{"compound": "La4Se7S", "space_group": "P1", "method": "r2SCAN with spin–orbit coupling", "remark": "The undoped crystal's own electrons and holes change the coefficient by 10 μV/K or more up to 10¹⁹ per cm³ at 600 K and up to 10¹⁹ at 900 K, and the second set's often at heavier doping and lower temperature too. Those values hang on the gap, and on giving electrons and holes the same relaxation time. r2SCAN usually makes a gap too narrow", "thermopower S (undoped, T = 300 K) [μV/K]": 282, "thermopower S (undoped, T = 600 K) [μV/K]": 196, "thermopower S (undoped, T = 900 K) [μV/K]": 161}
{"compound": "Rb2LiAlCl6", "space_group": "Fm-3m", "method": "r2SCAN+rVV10", "Vzz(Rb) [×10²¹ V/m²]": 0.00, "Vzz(Li) [×10²¹ V/m²]": 0.00, "Vzz(Al) [×10²¹ V/m²]": 0.00, "Vzz(Cl) [×10²¹ V/m²]": 11.7, "asymmetry parameter of the electric field gradient at Cl": 0.00, "Cl quadrupolar coupling constant CQ (absolute value) [MHz]": 23.1}
{"compound": "WAlO4", "space_group": "No. 12", "system": "ε_biax = -1% in the (001) plane", "method": "DFT-PBEsol", "strain-induced change in total energy [meV/atom]": 2.504, "mean biaxial stress (tension positive) [GPa]": -4.075}
{"compound": "NaGaO2", "space_group": "R-3m", "system": "at 300 K", "method": "DFT-r2SCAN", "percentage ratio of third-order to harmonic forces under classical thermal sampling": 16, "four-phonon scattering as a percentage of all scattering of heat-carrying phonons": 5, "wave-like tunneling share of κL in percent": 2}
{"compound": "Mn2O(PO4)", "space_group": "No. 15", "method": "r2SCAN+U", "E above hull [meV/atom]": 21, "density [g cm⁻³]": 3.97}
{"compound": "antiperovskite Co3PdN", "method": "DFT-r2SCAN", "DOS(EF) [per eV per atom]": 0.77}
{"compound": "Au3SiP7", "space_group": "P21/m", "method": "DFT-r2SCAN", "bulk/shear modulus ratio": 1.90, "longitudinal wave velocity [km/s]": 4.98, "vt [km/s]": 2.77, "average elastic wave velocity vm [km/s]": 3.09, "TD [K]": 349, "minimum lattice thermal conductivity [W/mK]": 0.85}
{"compound": "CrMnP2", "space_group": "P21/m", "method": "DFT-r2SCAN", "Mn quadrupolar coupling constant CQ (absolute value) [MHz]": 29.3, "highest NQR transition frequency for Mn [MHz]": 8.75}
{"compound": "ordered Si0.5Ge0.5", "space_group": "No. 38", "system": "applied [100]–[001] shear of +4.5%", "method": "GFN1-xTB (tight binding)", "strain-induced change in total energy [meV/atom]": 7.028, "shear stress [GPa]": 2.165}
{"compound": "Nb2Se", "space_group": "No. 12", "method": "DFT-r2SCAN", "calculated bandgap [eV]": 0.00}
{"compound": "SbB3O6", "space_group": "No. 5", "method": "r2SCAN, of the electrons alone, at long wavelengths", "optical anisotropy Δn": 0.196, "n": 1.802}
{"compound": "TlSrTaS4", "space_group": "P21/m", "method": "DFT-r2SCAN", "r2SCAN band gap without spin-orbit coupling [eV]": 2.77}
{"compound": "CsMnIO6", "space_group": "No. 149", "method": "DFT-r2SCAN", "cesium 5p occupation number per atom": 6.0, "VBM-referenced center of mass of the occupied Cs 5p partial DOS [eV]": -5.68, "manganese 3d occupation number per atom": 4.8, "VBM-referenced center of mass of the occupied Mn 3d partial DOS [eV]": -2.73, "iodine 5p occupation number per atom": 1.4, "VBM-referenced center of mass of the occupied I 5p partial DOS [eV]": -6.13}
{"compound": "cubic Cu3TaSe4(110)/tetragonal CuInSe2(110) heterostructure", "method": "r2SCAN+rVV10 with HSE06 band edges", "hole barrier from the film into the substrate [eV]": 0.0987, "electron barrier from the substrate into the film [eV]": 1.75}
{"compound": "Rb2CaCdAs2", "space_group": "No. 115", "method": "DFT-HSE06", "calculated bandgap [eV]": 1.25}
{"compound": "Ba3MgRuIrO9", "space_group": "P-3m1", "method": "DFT-HSE06", "calculated bandgap [eV]": 1.33}
{"compound": "Ca3ScTa3N8", "space_group": "No. 166", "method": "DFT-r2SCAN", "dE_g/dP [meV/GPa]": -6.6, "calculated V(dE_g/dV) [eV]": 1.16, "calculated derivative of the smallest direct gap with respect to ln V [eV]": 1.16, "bulk modulus (K) [GPa]": 177}
{"compound": "Al2BiAs", "space_group": "No. 122", "system": "CB electrons", "method": "HSE06 with spin–orbit coupling", "Seebeck coefficient S at T = 600 K and doping concentration 1e+18 cm⁻³ [μV/K]": -458, "Seebeck coefficient S at T = 600 K and doping concentration 1e+19 cm⁻³ [μV/K]": -295, "Seebeck coefficient S at T = 600 K and doping concentration 1e+20 cm⁻³ [μV/K]": -168, "Seebeck coefficient S at T = 600 K and doping concentration 1e+21 cm⁻³ [μV/K]": -78}
{"compound": "fcc NbH2", "method": "DFT-r2SCAN", "average Bader volume of Nb [Å3]": 13.5, "average Bader volume of H [Å3]": 5.0}
{"compound": "Sc7Au2Te2", "space_group": "No. 44", "method": "DFT-r2SCAN", "shear modulus G [GPa]": 39.5, "Young's modulus of elasticity [GPa]": 102, "ν": 0.29, "density [g cm⁻³]": 6.31, "bulk modulus (K) [GPa]": 79.0, "universal elastic anisotropy index": 0.36}
{"compound": "HgZnSn2As4", "space_group": "No. 82", "method": "Boltzmann equation in r2SCAN+rVV10", "relative coherence contribution to the lattice thermal conductivity at room temperature (BTE, r2SCAN) [%]": 1.74, "average phonon linewidth-to-frequency ratio at room temperature from the Boltzmann transport equation with r2SCAN [%]": 1.36}
{"compound": "amorphous Ta65N35", "method": "DFT-r2SCAN", "remark": "a learned potential made the glass; some cells are partly ordered; not converged", "thermopower at room temperature [μV/K]": -4.4}
{"compound": "MnAu5Zn6", "space_group": "No. 71", "method": "r2SCAN with spin–orbit coupling", "spin magnetization μ₀M [T]": 0.26}
{"compound": "TiMo2S3Se3", "space_group": "No. 8", "system": "freestanding sheet, layer count 1", "method": "HSE06+D3", "cleaving energy [J m-2]": 0.35}